At the PBEsol+DMFT level, cubic V7Rh (space group #229) shows an electronic heat capacity coefficient γ of 30.968 mJ/(mol K²).

At the PBEsol+DMFT level, tetragonal LaRu2In2C (space group #123) shows an electronic heat capacity coefficient γ of 10.278 mJ/(mol K²).